Al2 N4 Sc1 Y1 (space group R3m)
functional: GGA-PBE
theoretical Eg (direct): 1.244 eV

In1 Ir2 La2 (space group Cmmm)
functional: r²SCAN
total magnetic moment per atom: 0.0 μB/atom

Cl1 O4 P1 Sn2 (space group Ama2)
functional: r2SCAN+rVV10
crystal density: 4.41 g/cc
decomposition energy ΔEd (compound minus competing phases): -14 meV per atom
E_coh: 4.79 eV per atom

KAu2Sn2 (space group P4/nmm)
functional: r²SCAN
volume per atom: 26 Å3/atom